Simulation summary

GePdSiTa (Pmn2_1, No. 31) / DFT-r2SCAN / B_0 155 GPa
HfZrO4 (HZO) (Pc, No. 7), Mg-Si pair (MgHf–SiHf), alloy in an ordered configuration / DFT-HSE06 / pair binding energy (E_F = E_v + E_g/2, energy cost of separating the pair) 0.62 eV